Computed values

Task: estimate the r2SCAN+SOC result for Hf6CuTeSe (P-6, #174).
Answer: volume of the unit cell (Z = 1) 177.5 Å³

Task: estimate the GGA-PBEsol result for NbSi4C5 (Imm2, #44).
Answer: cell volume 220.2 Å³, number of formula units Z 2 and volume per atom 11.01 Å³

Q: What does GGA-PBEsol give for TiAg (Pm-3m)?
A: The conventional cell volume (Z = 1) is 33.72 Å³.

Q: What does r2SCAN+rVV10 give for Ca6Si2O (P21/c, #14)?
A: The volume of the conventional unit cell is 441.2 Å³ and the number of atoms in the cell is 18.

Task: estimate the r²SCAN result for ThPt3 (Pm-3m, #221).
Answer: unit cell volume 74.99 Å³, number of atoms in the cell 4 and volume per atom 18.75 Å³

Task: estimate the GGA-PBE result for Ti2SiGe (Pmmm, #47).
Answer: volume of the conventional unit cell (4 atoms) 61.96 Å³

Q: What does PET-OMat-S (machine-learned potential) give for K2LiMoO3F3 (R3, #146)?
A: The volume of the conventional unit cell (hexagonal axes) is 476.1 Å³, the number of formula units Z is 3 and the volume per atom is 15.87 Å³.

Q: What does MACE-MPA-0 (machine-learned potential) give for YSi (Cmcm)?
A: The unit cell volume is 350.0 Å³, the number of formula units Z is 8 and the volume per atom is 21.87 Å³.